Calculated properties

compound & space group & system & method & remark & result \\
\hline
ZrPdF$_{6}$ & R$\bar{3}$, No. 148 & - & r2SCAN & - & Pugh's ductility index (B/G) 0.73; longitudinal sound velocity 2.81 km s⁻¹; speed of sound (transverse waves) 1.96 km s⁻¹; average speed of sound 2.13 km s⁻¹; Θ$_{D}$ 254 K; minimum lattice thermal conductivity κ$_{min}$ 0.60 W/mK \\
Co$_{4}$UB$_{4}$ & P4$_{2}$/nmc, No. 137 & - & r2SCAN & - & local magnetic moment on U 1.48 μ_B \\
β′-NbRu(101)/2H-AgAlO$_{2}$(10$\bar{1}$0) interface & - & - & r2SCAN+rVV10 & this method failed a lab check: work of separation & interface separation energy 2.30 J m⁻² \\
AlGa$_{2}$Rh$_{5}$V$_{2}$ & R$\bar{3}$m, No. 166 & - & r2SCAN & - & formation enthalpy -0.67 eV per atom \\
SnBe$_{4}$S$_{4}$ & Pm, No. 6 & - & r2SCAN+rVV10 & - & ρ$_{calc}$ 3.23 g/cc; formation energy ΔE$_{cp}$ relative to the most competing phases 202 meV atom⁻¹; cohesive energy (E$_{coh}$) 4.38 eV per atom; DOS at E$_{F}$ 0.09 per eV per atom \\
SnCdAg$_{2}$S$_{4}$ & Pc, No. 7 & substitutional indium impurity at the cadmium site & r2SCAN+rVV10 with HSE06 band edges & - & (+/0) defect level above the top of the valence band 1.56 eV; (+/0) defect level below the bottom of the conduction band 0.02 eV \\
AlCrPa & C2/m, No. 12 & - & r2SCAN & - & interband imaginary permittivity ε″ at 3 eV 19; interband imaginary permittivity ε″ at 5 eV 9.9 \\
crystalline Ta3HfN4 on amorphous ZrO2 & - & - & r2SCAN & a learned potential made the glass & metal work function after separation from the dielectric 4.649 eV; unrelaxed W$_{sep}$ 1.122 J m⁻² \\